DFT results

r2SCAN with the gap of HSE06, with independent particles predicts that LiNb2O5 [Cmcm, No. 63] has a highest principal refractive index n_max (λ → ∞) of 4.26 and a single-oscillator energy E_0 of 1.2 eV.